{"formula": "Bi2Po3", "sg": "#166", "xc": "r2SCAN+rVV10", "energy above the hull (EAH) [meV/atom]": 0.0, "cohesive energy [eV/atom]": 2.65, "electronic DOS g(E_F) [per eV per atom]": 0.002, "bare Sommerfeld coefficient [mJ/(mol K²)]": 0.020, "D_calc [g/cc]": 9.43, "SOC-corrected formation energy [eV/atom]": -0.074}
{"formula": "Ca8Bi5Sb", "sg": "#82", "xc": "r2SCAN+rVV10", "energy above the hull (EAH) [meV/atom]": 5, "cohesive energy [eV/atom]": 3.43, "electronic DOS g(E_F) [per eV per atom]": 0.68, "bare Sommerfeld coefficient [mJ/(mol K²)]": 22.5, "D_calc [g/cc]": 5.64, "SOC-corrected formation energy [eV/atom]": -1.071}
{"formula": "Fe3CoMn2", "sg": "#12", "case": "under biaxial strain of +1.6% in the (001) plane", "xc": "PBEsol+DMFT", "linear specific heat coefficient γ [mJ/(mol K²)]": 55.116}
{"formula": "Sr2Cu4GeP3", "sg": "#115", "xc": "r2SCAN", "energy above the hull (EAH) [meV/atom]": 31, "cohesive energy [eV/atom]": 3.91, "electronic DOS g(E_F) [per eV per atom]": 0.33, "bare Sommerfeld coefficient [mJ/(mol K²)]": 7.7, "D_calc [g/cc]": 5.78}
{"formula": "Sc3Al2B2", "sg": "#65", "xc": "r2SCAN", "energy above the hull (EAH) [meV/atom]": 25, "cohesive energy [eV/atom]": 5.16, "electronic DOS g(E_F) [per eV per atom]": 0.30, "bare Sommerfeld coefficient [mJ/(mol K²)]": 4.97, "D_calc [g/cc]": 3.31}
{"formula": "Mn5Si3", "sg": "#107", "xc": "r2SCAN", "energy above the hull (EAH) [meV/atom]": 139, "cohesive energy [eV/atom]": 4.01, "electronic DOS g(E_F) [per eV per atom]": 0.61, "bare Sommerfeld coefficient [mJ/(mol K²)]": 11.60, "D_calc [g/cc]": 6.21, "measured": "Mn5Si3 (hexagonal, P63/mcm): density 6.02 g/cm³ (theoretical density)"}
{"formula": "Ni3Sn-type Ti3In", "xc": "r2SCAN", "S_vib at 50 K [J/(mol K)]": 7.6, "S_vib at 100 K [J/(mol K)]": 34.4, "S_vib at 200 K [J/(mol K)]": 85.6, "S_vib at 298 K [J/(mol K)]": 121.6, "S_vib at 600 K [J/(mol K)]": 188.8, "S_vib at 1000 K [J/(mol K)]": 239.2}
{"formula": "La3InGa2", "sg": "#123", "xc": "r2SCAN", "energy above the hull (EAH) [meV/atom]": 56, "cohesive energy [eV/atom]": 3.94, "electronic DOS g(E_F) [per eV per atom]": 0.44, "bare Sommerfeld coefficient [mJ/(mol K²)]": 6.24, "D_calc [g/cc]": 6.59}
{"formula": "B2 LaMg", "xc": "r2SCAN", "heat capacity at constant volume (50 K) [J/(mol K)]": 22.2, "heat capacity at constant volume (100 K) [J/(mol K)]": 37.4, "heat capacity at constant volume (200 K) [J/(mol K)]": 46.0, "heat capacity at constant volume (298 K) [J/(mol K)]": 48.0, "heat capacity at constant volume (600 K) [J/(mol K)]": 49.4, "heat capacity at constant volume (1000 K) [J/(mol K)]": 49.8}
{"formula": "FeRuPt", "sg": "#107", "xc": "PBEsol+DMFT", "remark": "not the ground state", "linear specific heat coefficient γ [mJ/(mol K²)]": 18.288}
{"formula": "Ta6NiSn2", "sg": "#189", "xc": "r2SCAN", "energy above the hull (EAH) [meV/atom]": 95, "cohesive energy [eV/atom]": 6.59, "electronic DOS g(E_F) [per eV per atom]": 0.51, "bare Sommerfeld coefficient [mJ/(mol K²)]": 10.71, "D_calc [g/cc]": 14.13, "SOC-corrected formation energy [eV/atom]": -0.055}
{"formula": "Ba3La3ScSe8", "sg": "R-3m", "xc": "r2SCAN+rVV10", "energy above the hull (EAH) [meV/atom]": 65, "cohesive energy [eV/atom]": 5.25, "electronic DOS g(E_F) [per eV per atom]": 0.35, "bare Sommerfeld coefficient [mJ/(mol K²)]": 12.3, "D_calc [g/cc]": 5.15}
{"formula": "Ta4Nb2C3", "sg": "#157", "xc": "PBEsol+DMFT", "linear specific heat coefficient γ [mJ/(mol K²)]": 5.238}
{"formula": "HfNb3C4", "sg": "#221", "xc": "r2SCAN, harmonic, at constant volume", "r²SCAN-calculated harmonic lattice heat capacity C_v at 298 K [J/(mol K)]": 148.8}
{"formula": "NaTi2O4", "sg": "Pnma", "xc": "r2SCAN+U", "energy above the hull (EAH) [meV/atom]": 7, "electronic DOS g(E_F) [per eV per atom]": 0.15, "bare Sommerfeld coefficient [mJ/(mol K²)]": 2.52, "D_calc [g/cc]": 4.12}
{"formula": "LaAuInGa2", "sg": "Imm2", "xc": "r2SCAN", "energy above the hull (EAH) [meV/atom]": 12, "cohesive energy [eV/atom]": 3.77, "electronic DOS g(E_F) [per eV per atom]": 0.26, "bare Sommerfeld coefficient [mJ/(mol K²)]": 3.05, "D_calc [g/cc]": 8.85, "SOC-corrected formation energy [eV/atom]": -0.696}
{"formula": "NiCrSe4", "sg": "#12", "xc": "r2SCAN+rVV10", "energy above the hull (EAH) [meV/atom]": 51, "cohesive energy [eV/atom]": 3.71, "electronic DOS g(E_F) [per eV per atom]": 0.38, "bare Sommerfeld coefficient [mJ/(mol K²)]": 5.40, "D_calc [g/cc]": 6.04}
{"formula": "Sr2AgO2F2", "sg": "#139", "xc": "r2SCAN", "energy above the hull (EAH) [meV/atom]": 11, "cohesive energy [eV/atom]": 4.74, "electronic DOS g(E_F) [per eV per atom]": 0.08, "bare Sommerfeld coefficient [mJ/(mol K²)]": 1.26, "D_calc [g/cc]": 5.41}
{"formula": "ordered Al0.75In0.25N", "sg": "#215", "xc": "PBEsol", "direction-averaged optical dielectric constant": 5.338, "average linear CTE at room temperature [ppm/°C]": 3.396, "overall Grueneisen parameter (T = 300 K)": 0.789, "heat capacity at constant pressure (300 K) [J/(mol K)]": 33.10, "298.15 K entropy [J/(mol K)]": 26.64, "n_avg (long-wavelength limit, mean over directions)": 2.310}
{"formula": "SrMg3In", "sg": "#129", "xc": "a learned potential, harmonic, on a structure that the potential relaxed and DFT didn't", "MLIP ratio of the top to the bottom of the first phonon gap (1 if gapless)": 1, "zero-point energy from a machine-learned potential [meV/atom]": 26.4, "S_vib (298 K, MLIP) [J/(mol K)]": 189.5}
{"formula": "Ti3Nb13", "sg": "Amm2", "xc": "r2SCAN", "energy above the hull (EAH) [meV/atom]": 23, "cohesive energy [eV/atom]": 6.08, "electronic DOS g(E_F) [per eV per atom]": 1.50, "bare Sommerfeld coefficient [mJ/(mol K²)]": 56.8, "D_calc [g/cc]": 7.85}
{"formula": "ordered W0.5Mo1.5Ta0.5Nb0.5", "sg": "#35", "xc": "PBEsol+DMFT", "linear specific heat coefficient γ [mJ/(mol K²)]": 4.047}
{"formula": "Y2Ni5Si4", "sg": "#69", "xc": "r2SCAN", "energy above the hull (EAH) [meV/atom]": 103, "cohesive energy [eV/atom]": 5.28, "electronic DOS g(E_F) [per eV per atom]": 0.62, "bare Sommerfeld coefficient [mJ/(mol K²)]": 16.2, "D_calc [g/cc]": 6.03}
{"formula": "Ba3YPd2O9", "sg": "#164", "xc": "r2SCAN", "energy above the hull (EAH) [meV/atom]": 58, "cohesive energy [eV/atom]": 5.03, "electronic DOS g(E_F) [per eV per atom]": 0.55, "bare Sommerfeld coefficient [mJ/(mol K²)]": 19.5, "D_calc [g/cc]": 6.76}
{"formula": "Hf2Ta5Co6", "sg": "#166", "xc": "r2SCAN", "energy above the hull (EAH) [meV/atom]": 107, "cohesive energy [eV/atom]": 6.38, "electronic DOS g(E_F) [per eV per atom]": 0.88, "bare Sommerfeld coefficient [mJ/(mol K²)]": 26.9, "D_calc [g/cc]": 14.05, "SOC-corrected formation energy [eV/atom]": -0.164}
{"formula": "Sc6Ru2Al", "sg": "#71", "xc": "r2SCAN", "energy above the hull (EAH) [meV/atom]": 46, "cohesive energy [eV/atom]": 4.90, "electronic DOS g(E_F) [per eV per atom]": 0.75, "bare Sommerfeld coefficient [mJ/(mol K²)]": 15.84, "D_calc [g/cc]": 4.45}
{"formula": "hexagonal CoO", "xc": "r2SCAN+U", "heat capacity at constant volume (50 K) [J/(mol K)]": 7.8, "heat capacity at constant volume (100 K) [J/(mol K)]": 17.8, "heat capacity at constant volume (200 K) [J/(mol K)]": 32.2, "heat capacity at constant volume (298 K) [J/(mol K)]": 39.8, "heat capacity at constant volume (600 K) [J/(mol K)]": 47.0, "heat capacity at constant volume (1000 K) [J/(mol K)]": 48.8, "measured": "CoO (Fm-3m): heat capacity 55.23 J/(mol K) (298 K)"}
{"formula": "La2YAg6", "sg": "#191", "xc": "r2SCAN", "energy above the hull (EAH) [meV/atom]": 35, "cohesive energy [eV/atom]": 3.51, "electronic DOS g(E_F) [per eV per atom]": 0.76, "bare Sommerfeld coefficient [mJ/(mol K²)]": 16.02, "D_calc [g/cc]": 7.88}
{"formula": "Ba2AgGe3", "sg": "#69", "xc": "r2SCAN", "energy above the hull (EAH) [meV/atom]": 0.0, "cohesive energy [eV/atom]": 3.72, "electronic DOS g(E_F) [per eV per atom]": 0.17, "bare Sommerfeld coefficient [mJ/(mol K²)]": 2.34, "D_calc [g/cc]": 5.91}
{"formula": "Tl2MnInO6", "sg": "#1", "xc": "r2SCAN", "energy above the hull (EAH) [meV/atom]": 92, "cohesive energy [eV/atom]": 4.01, "electronic DOS g(E_F) [per eV per atom]": 0.06, "bare Sommerfeld coefficient [mJ/(mol K²)]": 1.5, "D_calc [g/cc]": 8.87, "SOC-corrected formation energy [eV/atom]": -1.311}
{"formula": "Ba4AgZr3O12", "sg": "#229", "xc": "r2SCAN", "energy above the hull (EAH) [meV/atom]": 63, "cohesive energy [eV/atom]": 6.09, "electronic DOS g(E_F) [per eV per atom]": 0.17, "bare Sommerfeld coefficient [mJ/(mol K²)]": 7.8, "D_calc [g/cc]": 6.38}
{"formula": "Y5Fe2Bi", "sg": "I4/mcm", "xc": "r2SCAN", "energy above the hull (EAH) [meV/atom]": 64, "cohesive energy [eV/atom]": 4.27, "electronic DOS g(E_F) [per eV per atom]": 0.42, "bare Sommerfeld coefficient [mJ/(mol K²)]": 7.92, "D_calc [g/cc]": 5.99, "SOC-corrected formation energy [eV/atom]": -0.231}